| Compound | Symmetry | Method | Unit cell volume [Å³] | Number of atoms in the cell | Volume per atom [Å³] |
|---|---|---|---|---|---|
| trigonal Ge1 Si4 Sn1 | #156 | LDA | 262.7 | 12 | 21.89 |